DFT results

At the PET-OMAD-S (machine-learned potential) level, LiHfPtGa in F-43m shows a formation energy from the elements of -0.81 eV/atom.
According to r2SCAN+rVV10, Tl$_{4}$HgCl$_{4}$ in I4/m has a formation energy from the elements of -0.96 eV/atom.
According to r2SCAN+rVV10, C$_{16}$H$_{32}$N$_{6}$NiO$_{14}$ in P-1 has a formation energy from the elements of -0.56 eV/atom.
According to DFT (r2SCAN), Nb$_{3}$Ru$_{4}$Ge in R-3m has a formation energy from the elements of -0.31 eV/atom.